DFT results

At the HSE06 level, a fluorine dopant on an oxygen site (F_O) in ScAlCO (P63mc, No. 186) shows a transition level ε(+/0) measured from the VBM of 2.15 eV and a transition level ε(+/0) measured down from the CBM of 0.02 eV.

According to r²SCAN, SrCrAtO6 (P312, No. 149) has an effective hole mass parallel to the ab plane of 2.9 m0 and a m_h* along c of 42 m0.

According to r²SCAN, Ho3Ag3Ga8 (Immm, No. 71) has a R(450 nm) of 59 %, a R(550 nm) of 60 %, a R(633 nm) of 61 % and a R(650 nm) of 61 %.

At the GGA-PBEsol level, Na2ThP2 (P-3m1, No. 164) ([0001] axis strained uniaxially by +1.5%) shows a minimum optical phonon frequency ω_min at the Γ point (imaginary modes negative) of 122.8 cm-1, an average ε_∞ of 9.747 and an isotropically averaged refractive index n(λ → ∞) of 3.122.

At the SG4 level, Y5Si3 (P63/mcm) shows an electronic density of states near the Fermi level (within about 0.4 eV) of 0.670 states/eV per atom.

According to r²SCAN, Hf2Ti4In3 (C2/m, No. 12) has a ρλ along the worst axis of 58.1 ×10⁻¹⁶ Ω m².

At the r²SCAN level, triclinic BiTaO4 shows a B/G of 1.74, a P-wave velocity V_P of 4.42 km s⁻¹, a transverse acoustic velocity of 2.52 km s⁻¹, a mean sound velocity v_m of 2.80 km s⁻¹, a Debye temperature θ_D of 349 K and a minimal lattice thermal conductivity (k_min) of 0.92 W/(m K).

At the r2SCAN+rVV10 level, In4Al2S9 (P21, No. 4) shows a theoretical density of 3.90 g cm⁻³, a signed distance to the hull of all other phases (positive above) of 8 meV/atom and a cohesive energy of the solid of 3.98 eV/atom.

According to r²SCAN, Y3MgRh8 (R3m, No. 160) has a shear modulus μ of 66.3 GPa, a Young's modulus of elasticity of 176 GPa, a negative ratio of transverse to axial strain of 0.32, a theoretical density of 8.97 g cm⁻³, a bulk modulus B of 166 GPa and an A^U of 0.29.

According to r²SCAN, a carbon interstitial (C_i) in Ba4AlSi3 (Pmm2, No. 25) has a change in cell volume induced by one extra carbon atom of 17.2 Å3 and a change in total cell magnetisation on addition of one carbon atom of 0.16 Bohr magnetons.

According to r2SCAN+SOC, Sn2P2S6 (R-3) has a 900 K conductivity-to-relaxation-time ratio (undoped) of 0.00079 ×10¹⁸ per Ω m s.

According to r²SCAN, SrMnOSe (P21/m) has a CBM effective mass of 0.35 m0.